CsCuAs (C2/m)
functional: r²SCAN
conventional cell volume (12 atoms): 377.0 Å³

Nb₂TaTi₂HfN₆ (Pmm2)
functional: PET-OMAD-S (machine-learned potential)
conventional cell volume: 123.7 Å³
number of formula units Z: 1
volume per atom: 10.31 Å³

CeNF (R-3m)
functional: r2SCAN+rVV10
conventional cell volume (hexagonal axes, 18 atoms): 256.7 Å³

CdCu₂SiS₂Te₂ (Fmm2)
functional: HSE06
conventional cell volume: 756.6 Å³
number of atoms in the cell: 32

Co₃Mn₂Si (P6₃/mmc)
functional: r²SCAN
conventional cell volume: 146.0 Å³
number of formula units Z: 2
volume per atom: 12.17 Å³

SnZn2SeS2 (C2/m)
functional: PET-OMat-S (machine-learned potential)
conventional cell volume (24 atoms): 564.1 Å³
volume per atom: 23.50 Å³

Pb3WS6 (Fm-3m)
functional: PET-MAD-S 1.6 (machine-learned potential)
conventional cell volume (Z = 4): 1036 Å³
volume per atom: 25.89 Å³

GePb₂Te₃ (P-3m1)
functional: r²SCAN
conventional cell volume: 190.8 Å³
number of formula units Z: 1

MgSc6Sn (P-6m2)
functional: HSE06
conventional cell volume (8 atoms): 189.3 Å³

Sn₂CeRbCl₈ (C2/m)
functional: r2SCAN+U
conventional cell volume: 833.5 Å³
number of atoms in the cell: 24

Bi₂SrO₆ (P-31m)
functional: r²SCAN
conventional cell volume: 144.3 Å³
number of atoms in the cell: 9

rock-salt BaSe (Fm-3m)
functional: MS2
conventional cell volume: 290.5 Å³
number of atoms in the cell: 8

TaSc₂S₅ (P-1)
functional: r2SCAN+rVV10
conventional cell volume (64 atoms): 1345 Å³

ST12 carbon
functional: Tersoff (force field)
conventional cell volume (12 atoms): 68.98 Å³

MoW₃N₄ (Pmn2₁)
functional: r²SCAN
conventional cell volume: 162.6 Å³
number of atoms in the cell: 16
volume per atom: 10.16 Å³

SrFePO₄F₂ (P2₁/c)
functional: r2SCAN+U
conventional cell volume: 437.8 Å³
number of formula units Z: 4